{"formula": "orthorhombic Cr2OTeI2", "sg": "Pmm2, No. 25", "xc": "r²SCAN+rVV10", "conventional cell volume [Å³]": 153.7, "number of formula units Z": 1, "volume per atom [Å³]": 25.61}
{"formula": "orthorhombic SiAs2", "sg": "Pbam", "xc": "PET-OMat-S+D3(BJ) (machine-learned potential)", "conventional cell volume (24 atoms) [Å³]": 526.7}
{"formula": "BrCl", "sg": "Cmcm", "xc": "HSE06+D3", "conventional cell volume [Å³]": 232.4, "number of atoms in the cell": 8}
{"formula": "tetragonal AgAuSn2", "sg": "P4/mmm, No. 123", "xc": "r²SCAN+rVV10+SOC", "conventional cell volume [Å³]": 84.69, "number of atoms in the cell": 4}
{"formula": "orthorhombic BaLaAl", "sg": "Cmcm, No. 63", "xc": "DFT (r2SCAN)", "conventional cell volume [Å³]": 504.5, "number of atoms in the cell": 12}
{"formula": "cubic W3Pb", "sg": "Pm-3n, No. 223", "xc": "EAM (force field)", "conventional cell volume [Å³]": 151.9, "number of formula units Z": 2}
{"formula": "K3Na2Au3Hf4O12", "sg": "C2/m", "xc": "DFT (r2SCAN)", "conventional cell volume [Å³]": 698.9, "number of atoms in the cell": 48, "volume per atom [Å³]": 14.56}
{"formula": "tetragonal CrTa2S2", "sg": "I4/mmm, No. 139", "xc": "DFT (r2SCAN)", "conventional cell volume [Å³]": 169.2, "number of formula units Z": 2}
{"formula": "tetragonal Mn2Co4SiP", "sg": "P4/mmm, No. 123", "xc": "DFT (r2SCAN)", "conventional cell volume [Å³]": 86.96, "number of formula units Z": 1, "volume per atom [Å³]": 10.87}
{"formula": "monoclinic CaMg3Zn3", "sg": "P2_1/m, No. 11", "xc": "DFT (r2SCAN)", "conventional cell volume (14 atoms) [Å³]": 300.4}
{"formula": "trigonal indium selenoiodide (InSeI)", "sg": "P3m1, No. 156", "xc": "optB86b-vdW", "conventional cell volume [Å³]": 103.8, "number of atoms in the cell": 3}
{"formula": "cubic La8GaAl7O24", "sg": "Pm-3m, No. 221", "xc": "hybrid DFT (HSE06)", "conventional cell volume [Å³]": 434.8, "number of formula units Z": 1}
{"formula": "triclinic Ba2Zr3ReF20", "sg": "P1, No. 1", "xc": "DFT (r2SCAN)", "conventional cell volume [Å³]": 399.6, "number of atoms in the cell": 26}
{"formula": "Ba2MgCl6", "sg": "P-62m", "xc": "PET-OMat-S (machine-learned potential)", "conventional cell volume (9 atoms) [Å³]": 236.5, "volume per atom [Å³]": 26.28}
{"formula": "orthorhombic AuCuS", "sg": "Cmcm, No. 63", "xc": "N12", "conventional cell volume (12 atoms) [Å³]": 218.8}
{"formula": "tetragonal WIr4Al3", "sg": "P4/mmm, No. 123", "xc": "PET-OMat-S (machine-learned potential)", "conventional cell volume (Z = 1) [Å³]": 112.5}
{"formula": "cubic lithium borohydride (LiBH4)", "sg": "F-43m, No. 216", "xc": "r²SCAN+rVV10", "conventional cell volume (24 atoms) [Å³]": 184.1}
{"formula": "W2RuPt", "sg": "Pmmm", "xc": "DFT (LDA)", "conventional cell volume (4 atoms) [Å³]": 57.95}
{"formula": "cubic indium arsenide (InAs)", "sg": "Pa-3, No. 205", "xc": "GFN1-xTB (tight binding)", "conventional cell volume (16 atoms) [Å³]": 384.5}
{"formula": "tetragonal Ti3NbN4", "sg": "I4/mmm, No. 139", "xc": "DFT (r2SCAN)", "conventional cell volume [Å³]": 157.1, "number of formula units Z": 2, "volume per atom [Å³]": 9.820}
{"formula": "monoclinic Zr2IrAl", "sg": "P2_1/m, No. 11", "xc": "DFT (r2SCAN)", "conventional cell volume (Z = 2) [Å³]": 153.1, "volume per atom [Å³]": 19.14}
{"formula": "B1 zirconium nitride", "xc": "DFT (r2SCAN)", "conventional cell volume [Å³]": 96.56, "number of atoms in the cell": 8, "volume per atom [Å³]": 12.07}
{"formula": "K2MnP", "sg": "P4/nmm", "xc": "DFT-PBE", "conventional cell volume [Å³]": 293.2, "number of atoms in the cell": 8}
{"formula": "In4Al3NSb6", "sg": "R3m", "xc": "PET-OMat-S (machine-learned potential)", "conventional cell volume (hexagonal axes) [Å³]": 1293, "number of atoms in the cell": 42}